DFT results

* CaSc₂Zr₃N₆ (C2/m): r²SCAN energy above hull 28 meV/atom, cohesive energy 6.63 eV/atom, states at Fermi level 0.20 per eV per atom, unenhanced Sommerfeld coefficient 5.6 mJ/(mol K²), density 5.54 g/cm³
* Ca₂MgPt₃Zn₄ (P-4m2): r²SCAN energy above hull 60 meV/atom, cohesive energy 3.56 eV/atom, states at Fermi level 0.35 per eV per atom, unenhanced Sommerfeld coefficient 8.1 mJ/(mol K²), density 8.41 g/cm³, formation energy with spin-orbit coupling -0.656 eV/atom
* Li₅Sn₂ (R-3m): r²SCAN energy above hull 0.0 meV/atom, cohesive energy 2.49 eV/atom, states at Fermi level 0.15 per eV per atom, unenhanced Sommerfeld coefficient 2.52 mJ/(mol K²), density 3.58 g/cm³, formation energy with spin-orbit coupling -0.437 eV/atom [measured: density = 3.5 g/cm³ (rhombohedral, directly measured density), formation enthalpy = -282 kJ/mol, or -0.417 eV/atom (δ)]
* Mn₂AsO₆ (P4₂/mnm): r²SCAN+U energy above hull 26 meV/atom, states at Fermi level 0.15 per eV per atom, unenhanced Sommerfeld coefficient 3.24 mJ/(mol K²), density 5.37 g/cm³
* Ni₃Zn (Cmmm): r²SCAN energy above hull 29 meV/atom, cohesive energy 3.96 eV/atom, states at Fermi level 0.76 per eV per atom, unenhanced Sommerfeld coefficient 7.20 mJ/(mol K²), density 9.11 g/cm³
* Y₆Ag₅Sb (Immm): r²SCAN energy above hull 51 meV/atom, cohesive energy 3.92 eV/atom, states at Fermi level 0.70 per eV per atom, unenhanced Sommerfeld coefficient 19.8 mJ/(mol K²), density 6.77 g/cm³, formation energy with spin-orbit coupling -0.453 eV/atom
* Hf4N5 (I4/m): r²SCAN energy above hull 32 meV/atom, cohesive energy 7.34 eV/atom, states at Fermi level 0.16 per eV per atom, unenhanced Sommerfeld coefficient 3.42 mJ/(mol K²), density 11.53 g/cm³, formation energy with spin-orbit coupling -1.851 eV/atom
* ordered LaGe₀.₅Si₁.₅ (Imm2): r²SCAN energy above hull 15 meV/atom, cohesive energy 5.00 eV/atom, states at Fermi level 0.47 per eV per atom, unenhanced Sommerfeld coefficient 3.33 mJ/(mol K²), density 5.38 g/cm³
* Sc₅AsSe₄ (Immm): r²SCAN energy above hull 20 meV/atom, cohesive energy 5.10 eV/atom, states at Fermi level 0.54 per eV per atom, unenhanced Sommerfeld coefficient 12.8 mJ/(mol K²), density 5.01 g/cm³
* Nb₄AuGeC₂ (P-6m2): r²SCAN energy above hull 55 meV/atom, cohesive energy 6.55 eV/atom, states at Fermi level 0.62 per eV per atom, unenhanced Sommerfeld coefficient 11.68 mJ/(mol K²), density 9.39 g/cm³, formation energy with spin-orbit coupling -0.530 eV/atom
* Na2Mn2VSe6 (C2/m): r²SCAN energy above hull 0.0 meV/atom, cohesive energy 3.56 eV/atom, states at Fermi level 0.16 per eV per atom, unenhanced Sommerfeld coefficient 4.2 mJ/(mol K²), density 4.57 g/cm³
* Y₃Au₈Al₃ (C2/m): r²SCAN energy above hull 5 meV/atom, cohesive energy 4.37 eV/atom, states at Fermi level 0.40 per eV per atom, unenhanced Sommerfeld coefficient 13.2 mJ/(mol K²), density 11.67 g/cm³, formation energy with spin-orbit coupling -0.795 eV/atom
* Sc₂PtGa (P2₁/m): r²SCAN energy above hull 0.0 meV/atom, cohesive energy 5.18 eV/atom, states at Fermi level 0.42 per eV per atom, unenhanced Sommerfeld coefficient 4.00 mJ/(mol K²), density 7.85 g/cm³, formation energy with spin-orbit coupling -1.032 eV/atom
* U2N3 (Ia-3): r²SCAN energy above hull 0.0 meV/atom, cohesive energy 6.73 eV/atom, states at Fermi level 0.74 per eV per atom, unenhanced Sommerfeld coefficient 8.70 mJ/(mol K²), density 11.16 g/cm³, formation energy with spin-orbit coupling -1.727 eV/atom [measured: density = 11.3 g/cm³ (bixbyite), formation enthalpy = -169 kcal/mol (298 K)]
* SrRh₃Sb₂ (C2/m): r²SCAN energy above hull 0.0 meV/atom, cohesive energy 4.54 eV/atom, states at Fermi level 0.50 per eV per atom, unenhanced Sommerfeld coefficient 7.02 mJ/(mol K²), density 8.77 g/cm³, formation energy with spin-orbit coupling -0.665 eV/atom
* Ba₆RhAg₃ (P2₁/c): r²SCAN energy above hull 42 meV/atom, cohesive energy 2.83 eV/atom, states at Fermi level 0.70 per eV per atom, unenhanced Sommerfeld coefficient 16.6 mJ/(mol K²), density 4.97 g/cm³
* Li₂UHf₂Se₆ (C2/m): r²SCAN energy above hull 45 meV/atom, cohesive energy 4.83 eV/atom, states at Fermi level 0.30 per eV per atom, unenhanced Sommerfeld coefficient 7.8 mJ/(mol K²), density 7.02 g/cm³, formation energy with spin-orbit coupling -1.505 eV/atom
* Hf4InAlC2 (P-3m1): r²SCAN energy above hull 27 meV/atom, cohesive energy 6.63 eV/atom, states at Fermi level 0.26 per eV per atom, unenhanced Sommerfeld coefficient 4.88 mJ/(mol K²), density 10.7 g/cm³, formation energy with spin-orbit coupling -0.795 eV/atom
* La₆ON₅ (C2/m): r²SCAN energy above hull 0.0 meV/atom, cohesive energy 6.03 eV/atom, states at Fermi level 0.17 per eV per atom, unenhanced Sommerfeld coefficient 4.8 mJ/(mol K²), density 6.93 g/cm³
* Pd3PtGe4 (Pm): r²SCAN energy above hull 0.0 meV/atom, cohesive energy 4.63 eV/atom, states at Fermi level 0.26 per eV per atom, unenhanced Sommerfeld coefficient 4.96 mJ/(mol K²), density 10.3 g/cm³, formation energy with spin-orbit coupling -0.431 eV/atom
* YFeAl₃ (Pnma): r²SCAN energy above hull 88 meV/atom, cohesive energy 4.29 eV/atom, states at Fermi level 0.37 per eV per atom, unenhanced Sommerfeld coefficient 4.40 mJ/(mol K²), density 4.19 g/cm³
* ordered Hg₀.₇₅Cd₀.₂₅Se (Pmn2₁): r²SCAN+rVV10 energy above hull 25 meV/atom, cohesive energy 2.14 eV/atom, states at Fermi level 0.004 per eV per atom, unenhanced Sommerfeld coefficient 0.016 mJ/(mol K²), density 7.40 g/cm³, formation energy with spin-orbit coupling -0.355 eV/atom
* MgIn₂Sn₆ (C2/m): r²SCAN energy above hull 68 meV/atom, cohesive energy 2.87 eV/atom, states at Fermi level 0.04 per eV per atom, unenhanced Sommerfeld coefficient 0.90 mJ/(mol K²), density 5.37 g/cm³, formation energy with spin-orbit coupling 0.023 eV/atom
* Y₄Ag₃Sn (I4/mmm): r²SCAN energy above hull 47 meV/atom, cohesive energy 4.00 eV/atom, states at Fermi level 0.60 per eV per atom, unenhanced Sommerfeld coefficient 11.28 mJ/(mol K²), density 6.72 g/cm³, formation energy with spin-orbit coupling -0.457 eV/atom